r2SCAN+D3(BJ) gives Cl₁₀H₆Si₄Sn₄ (P1̄) a unit-cell volume of 604.4 Å³ and a number of atoms in the cell of 24.

r2SCAN+rVV10 gives LuNbO₄ (Cmc2₁) a unit-cell volume of 307.3 Å³ and a number of atoms in the cell of 24.

r²SCAN predicts that Al₃Ho (Pm3̄m) has a unit-cell volume (Z = 1) of 75.00 Å³ and a volume per atom of 18.75 Å³.

r²SCAN gives TlSeH (P4/nmm) a unit-cell volume of 147.5 Å³ and a number of atoms in the cell of 6.

r²SCAN gives Li₂O₄S (Fd3̄m) a unit-cell volume (56 atoms) of 491.1 Å³ and a volume per atom of 8.770 Å³.

r²SCAN predicts that Heusler AlCu₂Ti has a unit-cell volume of 213.9 Å³, a number of atoms in the cell of 16 and a volume per atom of 13.37 Å³.

PBEsol predicts that Al₄Co₈Nb₃Ta (Pm3̄m) has a unit-cell volume of 204.3 Å³ and a number of atoms in the cell of 16.

SevenNet-0 (machine-learned potential) gives Cd₂PbSeTe₂ (Imm2) a unit-cell volume of 450.5 Å³ and a number of formula units Z of 2.

r²SCAN gives CeNi₂P₂ (I4/mmm) a unit-cell volume of 147.7 Å³ and a number of atoms in the cell of 10.

revPBE predicts that Al₃AsGaSb₃ (R3m) has a unit-cell volume (hexagonal axes) of 694.2 Å³ and a number of formula units Z of 3.

r²SCAN gives IrNiTa (P6₃/mmc) a unit-cell volume (6 atoms) of 83.70 Å³.

PBE gives FeNi (Pm3̄m) a unit-cell volume of 23.35 Å³ and a number of atoms in the cell of 2.

r²SCAN gives MoSi₂Ti₃ (Fmm2) a unit-cell volume (24 atoms) of 360.9 Å³ and a volume per atom of 15.04 Å³.

PBEsol predicts that CdPbSSe (R3m) has a unit-cell volume (hexagonal axes) of 286.6 Å³ and a number of atoms in the cell of 12.

r²SCAN gives chalcopyrite CuGaS2 (I-42d) a unit-cell volume (16 atoms) of 297.6 Å³.

r²SCAN gives CFO₃RbSr (P6̄m2) a unit-cell volume (Z = 1) of 116.2 Å³.

MACE-MPA-0 (machine-learned potential) gives GeORb (I4/mmm) (remark: doubtful: it relaxed to a cell whose proportions differ from the given one's by over 8%) a unit-cell volume (12 atoms) of 356.7 Å³.

PBEsol predicts that FeIn₃Ir₄ (P4/mmm) has a unit-cell volume (Z = 1) of 125.8 Å³.

PBE gives HfP (Fm3̄m) a unit-cell volume (Z = 4) of 143.3 Å³ and a volume per atom of 17.91 Å³.

r2SCAN+rVV10 gives GeIn₂Te₄ (P1) a unit-cell volume of 233.4 Å³ and a number of atoms in the cell of 7.

r2SCAN+SOC gives CaGa₂Pt₄Sr₃ (C2) a unit-cell volume of 460.4 Å³ and a number of atoms in the cell of 20.

r2SCAN+rVV10 gives CsP₂ (P2₁/m) a unit-cell volume of 218.6 Å³ and a number of formula units Z of 2.

r²SCAN predicts that Ag2In (Cm) has a unit-cell volume (12 atoms) of 228.5 Å³ and a volume per atom of 19.04 Å³.

r²SCAN predicts that AlHfSc₂ (P4/mmm) has a unit-cell volume (Z = 1) of 85.41 Å³.

r2SCAN+U predicts that CoGa₂O₅ (C2/m) has a unit-cell volume (128 atoms) of 1332 Å³ and a volume per atom of 10.41 Å³.

r²SCAN predicts that KYPo2 (P63/mmc) has a unit-cell volume (Z = 2) of 307.2 Å³.

BEEF-vdW gives CrN₂ (P6̄m2) a unit-cell volume of 24.00 Å³, a number of formula units Z of 1 and a volume per atom of 7.998 Å³.

r²SCAN gives CoCuRh₄Ti₆ (I4/mmm) a unit-cell volume of 346.6 Å³ and a number of atoms in the cell of 24.

PBEsol gives GaO₂PS₂ (P1) a unit-cell volume of 113.2 Å³, a number of atoms in the cell of 6 and a volume per atom of 18.86 Å³.

PET-OMAD-S (machine-learned potential) gives Pt3AgAuCu2 (P1) a unit-cell volume (7 atoms) of 101.5 Å³.

r²SCAN gives ScTiN2 (P63/mmc) a unit-cell volume (8 atoms) of 82.80 Å³.

r2SCAN+rVV10 predicts that FeHMgO₃ (P3m1) has a unit-cell volume of 62.88 Å³ and a number of formula units Z of 1.